CuMnO2 [C2/m] by r2SCAN+rVV10 → cell volume (Z = 2) 90.32 Å³, volume per atom 11.29 Å³
Ba$_{3}$Au$_{2}$Ge$_{4}$ [C2/m] by PET-OMat-S (machine-learned potential) → volume of the unit cell (18 atoms) 517.6 Å³, volume per atom 28.76 Å³